CdZn5Se2Te4 (space group P3m1) (on the lattice of MgZn5Se2Te4) was studied in PBEsol0, where its calculated smallest direct gap equals 1.789 eV.
Within MS2, RbBeCl3 (space group Cmc2_1) is found to have a calculated smallest direct gap of 6.022 eV.
HfS2 (space group R-3m) was studied in PBE0, where its calculated smallest direct gap equals 3.730 eV.
Within LDA, KLiTlAs (space group R3m) is found to have a calculated smallest direct gap of 0.874 eV.
Within OFR2, a sheet of InGaSTe (space group P-3m1) (1 layer) is found to have a calculated smallest direct gap of 0.256 eV.
Within PBEsol, CsRbBrI (space group P4/mmm) (-2% uniaxial strain along [100]) is found to have a calculated smallest direct gap of 3.815 eV.
Within WC, NbVO5 (space group Pmn2_1) (+2.4% biaxial strain in the (001) plane) is found to have a calculated smallest direct gap of 2.110 eV.
Within HSE06, AgFeS2 (space group I-4) is found to have a calculated smallest direct gap of 2.131 eV and a maximum local spin moment of 3.794 μ_B.
Within HSE06, CdGeN2 (space group I-42d) (+0.8% biaxial strain in the (001) plane) is found to have a calculated smallest direct gap of 1.999 eV.
chalcopyrite ZnSiAs2 (at 6 GPa) was studied in evGW0@PBEsol, where its calculated smallest direct gap equals 1.329 eV. When ZnSiAs2 (chalcopyrite, I-42d) at ambient pressure is measured, the smallest direct gap is 2.13 eV (300 K, A transition, pseudodirect material).
Pb5Se2S2Te (space group Immm) was studied in HSE06, where its calculated smallest direct gap equals 0.669 eV.
Within r²SCAN, SrB2S4 (space group R-3) (+3% biaxial strain in the (0001) plane, other dimensions held) is found to have a calculated smallest direct gap of 3.407 eV.
BeHg3S4 (space group P-43m) was studied in r²SCAN, where its calculated smallest direct gap equals 0.912 eV.
Within GW (G₀W₀@PBE), TiSiC2 (space group P6_3mc) (+1.5% uniaxial strain along [11-20]) is found to have a calculated smallest direct gap of 1.697 eV.
Within r²SCAN0, In2GaAlAs4 (space group I-4) is found to have a calculated smallest direct gap of 2.034 eV.
Within HSE06, In2Ga3Al2P7 (space group R3m) (-0.75% uniaxial strain along [1-100]) is found to have a calculated smallest direct gap of 1.966 eV.
GeSiN2O (space group Cm) was studied in HSE06, where its calculated smallest direct gap equals 5.619 eV.
BaPb2Te3 (space group P-3m1) was studied in revTPSS, where its calculated smallest direct gap equals 1.347 eV.
Within HSE06, Rb3Cl2Br (space group P-3m1) is found to have a calculated smallest direct gap of 5.616 eV.
Ruddlesden-Popper K3Zn2F7 (+1.6% biaxial strain in the (100) plane) was studied in HSE06, where its calculated smallest direct gap equals 7.835 eV.
Within PBEsol, B4P2AsSb (space group Amm2) (at 5 GPa) is found to have a calculated smallest direct gap of 0.706 eV.
Within LDA, Li2SnGeTe4 (space group Cm) is found to have a calculated smallest direct gap of 0.493 eV.
Within MN12-SX, CsRbAgSb (space group Ama2) (-1.5% biaxial strain in the (001) plane) is found to have a calculated smallest direct gap of 1.376 eV.
Within HSE06, TlGaSSe (space group C2/m) (-1.5% uniaxial strain along [100]) is found to have a calculated smallest direct gap of 1.508 eV.
AlBN2 (space group R3m) (+0.75% uniaxial strain along [0001]) was studied in HSE06, where its calculated smallest direct gap equals 5.175 eV.
Within LDA, Ac2O3 (space group P-3m1) (-3% biaxial strain in the (0001) plane, other dimensions held) is found to have a calculated smallest direct gap of 3.717 eV.
BiSbTe3 (space group P2/m) (at 1.5 GPa) was studied in LDA (remark: doubtful: the gap is so narrow that the bands may be crossed or inverted), where its calculated smallest direct gap equals 0.066 eV.
Within PBEsol, RbAlBiH (space group R3m) is found to have a calculated smallest direct gap of 0.706 eV.
Within HSE06+D3, C6H12N2S4 (space group P-1) is found to have a calculated smallest direct gap of 1.558 eV and a median of the energy distribution of optical transitions of 7.285 eV.
Cd7STe6 (space group R3m) (-0.5% biaxial strain in the (0001) plane) was studied in HSE06, where its calculated smallest direct gap equals 1.201 eV, its strain energy E_s equals 0.539 meV atom⁻¹ and its mean biaxial stress (tension positive) equals -0.382 GPa.
MgPb2ZnTe4 (space group Pmm2) was studied in HSE06, where its calculated smallest direct gap equals 1.306 eV.
Within mBEEF, PNO2Br6 (space group C2/m) is found to have a calculated smallest direct gap of 0.413 eV.